Computed values

r²SCAN, of the electrons alone, at long wavelengths predicts that CsLuO2 in I-42d has a refractive index (RI) of 1.780 and an optical anisotropy Δn of 0.027.
PBE+D4 predicts that Sr2ZnN2 in I4/mmm has a calculated band gap of 0.8 eV.
r²SCAN+rVV10 gives ReS2Ta2W in P4mm a volume per atom of 16 Å³ per atom.
r²SCAN+rVV10 predicts that Zn2(OH)4·5H2O in C2 has a calculated band gap of 4.1 eV.
GW (G0W0@PBE) predicts that tetragonal platinum monosulfide has a calculated band gap of 1.1 eV. In the lab, it shows an optical gap of 0.8 eV (300 K, direct).
DFT (r2SCAN) gives Co5Sc in Cmmm a largest site-resolved magnetic moment of 1.88 μ_B, a net magnetization of 1.18 T, an unsigned degree of spin polarisation at E_F of 57 % and an energetic preference for ferromagnetism over the lowest-lying alternative ordering of 160 meV per magnetic atom.
DFT (r2SCAN) predicts that LiMg2O10Ta3 in Amm2 has an electron effective mass of 1.40 m_e.
r²SCAN+D4 predicts that C6H4O4S2 in P1 has a calculated direct band gap of 2.81 eV.